* W$_{3}$MoS$_{4}$Te$_{4}$, chlorine substitutional on sulfur (site 2 of 2) in a sheet, on 1 of 12 sublattice sites: HSE06 (remark: doubtful) electron work function 3.86 eV
* RuIr$_{2}$ZnGa$_{2}$Ge$_{2}$ (space group Pnn2), (010) slab: PBEsol electron work function 4.70 eV
* Fe$_{3}$SnGe (space group R$\bar{3}$m), (10$\bar{1}$1) slab, 8.5-Å-thick slab: r2SCAN (remark: doubtful) electron work function 4.60 eV
* KWO$_{3}$ (space group P6$_{3}$/mmc), (11$\bar{2}$2) slab: r2SCAN+rVV10 electron work function 3.63 eV